{"formula": "Cs₄F₃Br", "sg": "Pmmm, no. 47", "xc": "LDA", "cell volume V (8 atoms) [Å³]": 235.2, "volume per atom [Å³]": 29.40}
{"formula": "KMgInI₄", "sg": "P2₁/m, no. 11", "xc": "r2SCAN+rVV10", "unit cell volume (14 atoms) [Å³]": 570.9}